{"compound": "YWO4Br", "space_group": "#12", "method": "r2SCAN", "energy above hull (E_hull) [meV/atom]": 5, "cohesive energy of the solid [eV/atom]": 6.28, "density [g/cm^3]": 5.52, "formation energy with SOC [eV/atom]": -2.732}
{"compound": "Li2CeI6", "space_group": "#162", "method": "r²SCAN+rVV10", "energy above hull (E_hull) [meV/atom]": 16, "cohesive energy of the solid [eV/atom]": 3.14, "density [g/cm^3]": 4.69, "formation energy with SOC [eV/atom]": -1.324}
{"compound": "Rb2KRuF6", "space_group": "#12", "method": "r2SCAN", "energy above hull (E_hull) [meV/atom]": 1, "cohesive energy of the solid [eV/atom]": 4.02, "density [g/cm^3]": 3.97}
{"compound": "K2NaInH6", "space_group": "#225", "method": "r2SCAN", "energy above hull (E_hull) [meV/atom]": 16, "cohesive energy of the solid [eV/atom]": 2.11, "density [g/cm^3]": 2.50}
{"compound": "Rb2CaCeSe4", "space_group": "#10", "method": "r²SCAN+rVV10", "energy above hull (E_hull) [meV/atom]": 11, "cohesive energy of the solid [eV/atom]": 4.25, "density [g/cm^3]": 4.42}
{"compound": "AcNpTiO6", "space_group": "P312", "method": "r²SCAN+U", "energy above hull (E_hull) [meV/atom]": 69, "density [g/cm^3]": 7.34}
{"compound": "C15H16N2O3S", "space_group": "#2", "method": "r²SCAN+rVV10", "energy above hull (E_hull) [meV/atom]": 187, "cohesive energy of the solid [eV/atom]": 4.91, "density [g/cm^3]": 1.45}
{"compound": "Cu(NO3)2", "space_group": "#2", "method": "r²SCAN+U+rVV10", "energy above hull (E_hull) [meV/atom]": 8, "density [g/cm^3]": 3.31}
{"compound": "NaLiTlBr3", "space_group": "#11", "method": "r²SCAN+rVV10", "energy above hull (E_hull) [meV/atom]": 39, "cohesive energy of the solid [eV/atom]": 3.05, "density [g/cm^3]": 4.52, "formation energy with SOC [eV/atom]": -1.427}
{"compound": "Rb3WF6", "space_group": "#128", "method": "r²SCAN+U", "energy above hull (E_hull) [meV/atom]": 13, "density [g/cm^3]": 4.69}
{"compound": "Cs8ZrMo6O24", "space_group": "#12", "method": "r2SCAN", "energy above hull (E_hull) [meV/atom]": 0.0, "cohesive energy of the solid [eV/atom]": 5.29, "density [g/cm^3]": 4.38}
{"compound": "MgH4C4O6", "space_group": "C2/c", "method": "r2SCAN", "energy above hull (E_hull) [meV/atom]": 137, "cohesive energy of the solid [eV/atom]": 5.06, "density [g/cm^3]": 2.01}
{"compound": "Cs2MnSnBr6", "space_group": "Fm-3m", "method": "r²SCAN+U+rVV10", "energy above hull (E_hull) [meV/atom]": 17, "density [g/cm^3]": 4.41, "formation energy with SOC [eV/atom]": -1.477}
{"compound": "Rb4NpPu3Te8", "space_group": "#166", "method": "r²SCAN+rVV10", "energy above hull (E_hull) [meV/atom]": 0.0, "cohesive energy of the solid [eV/atom]": 3.92, "density [g/cm^3]": 6.27}
{"compound": "CrHfF6", "space_group": "#139", "method": "r²SCAN+U", "energy above hull (E_hull) [meV/atom]": 34, "density [g/cm^3]": 4.13, "formation energy with SOC [eV/atom]": -3.537}
{"compound": "EuLu2F8", "space_group": "C2/m", "method": "r2SCAN", "energy above hull (E_hull) [meV/atom]": 6, "cohesive energy of the solid [eV/atom]": 5.94, "density [g/cm^3]": 7.75}